| formula | symmetry | method | vanadium site moment [Bohr magnetons] |
|---|---|---|---|
| Rb₂NaVI₆ (rubidium sodium vanadium iodide) | C2/m, #12 | r2SCAN+U+rVV10 | 2.03 |